Computed values

lanthanum calcium oxyborate (space group Cm), point defect Li_{Ca}, 4b (0.13 0.32 0.34), allowed μ_i giving the lowest defect E_form by r2SCAN with HSE06 band edges (remark: further charges may be stable) => formation energy with Fermi level in mid gap -0.16 eV
Pt2SiSnTi2 (space group Pm), point defect Ge_{Si}, 1b (0.62 0.5 0.37), allowed μ_i giving the lowest defect E_form by r2SCAN with HSE06 band edges (remark: Its formation energy is below zero at every Fermi level, so either the crystal takes up this defect in bulk, or a competing phase that would limit it isn't listed) => formation energy with Fermi level in mid gap -0.12 eV
pyrochlore yttrium pyrogermanate (space group Fd-3m), point defect F_{O}, at (0.42, 0.12, 0.12), Wyckoff 48f, defect E_form minimized over allowed chemical potentials by r2SCAN with HSE06 band edges (remark: further charges may be stable) => formation energy with Fermi level in mid gap 0.08 eV
NaO8Ta3 (space group Ibam), point defect Mg_{Na}, growth conditions most conducive to defect formation by r2SCAN with HSE06 band edges => formation energy with Fermi level in mid gap -0.46 eV
Zn2GaPN4 (space group I-4), O on N's site, in equilibrium with the phases into which the crystal would decompose by r2SCAN with HSE06 band edges (remark: further charges may be stable) => formation energy with Fermi level in mid gap 0.26 eV
niobium oxytrifluoride (space group Cmcm), point defect V_{F}, 8g site at (0.22, 0.29, 0.25), under growth conditions most favorable to the defect by r2SCAN+rVV10 with HSE06 band edges (remark: further charges may be stable) => formation energy with Fermi level in mid gap -1.45 eV
SrYF5 (space group C2/c), Tm on Y's site, in the growth that favours it most by r2SCAN with HSE06 band edges (remark: further charges may be stable) => formation energy with Fermi level in mid gap 0.10 eV
monoclinic zirconia (space group P21/c), point defect As_{Zr}, growth conditions most conducive to defect formation by r2SCAN with HSE06 band edges => formation energy with Fermi level in mid gap 1.09 eV
AgLaOTe (space group P4/nmm), vanadium on the lanthanum site, growth conditions most conducive to defect formation by r2SCAN with HSE06 band edges (remark: further charges may be stable) => formation energy with Fermi level in mid gap 1.22 eV
B2BeNa2O5 (space group C2/c), point defect Be_{i}, growth conditions most conducive to defect formation by r2SCAN with HSE06 band edges => formation energy with Fermi level in mid gap 1.81 eV
MgNa6S4 (space group P63mc), point defect N_{S}, 2b site (1/3, 2/3, 0.06), under the growth conditions most favorable for the defect by r2SCAN with HSE06 band edges => formation energy with Fermi level in mid gap 3.07 eV
AsPRb2Zn2 (space group P-6m2), point defect Al_{Zn}, 1f position, fractional coordinates 2/3, 1/3, 0.5, growth conditions that best promote this defect by r2SCAN+rVV10 with HSE06 band edges => formation energy with Fermi level in mid gap 0.74 eV